First-principles data

Compound & Space group & Method & Remark & Intrinsic Seebeck coefficient at 300 K with DOS scattering [μV/K] & Intrinsic Seebeck coefficient at 600 K with DOS scattering [μV/K] & Intrinsic Seebeck coefficient at 900 K with DOS scattering [μV/K] \\
\hline
BiInSe$_2$ & C2/m & HSE06+SOC & - & -16 & -28 & -27 \\
Na$_2$CdSn & P6$_3$/mmc & r2SCAN+SOC & The undoped crystal's own electrons and holes change the coefficient by 10 μV/K or more up to 10²⁰ per cm³ at 300 K, up to 10²⁰ at 600 K and up to 10²⁰ at 900 K, and the second set's often at heavier doping and lower temperature too. Those values, of which some even have their sign reversed, hang on the overlap, and on giving electrons and holes the same relaxation time. r2SCAN can close a real gap & -40 & -41 & -32 \\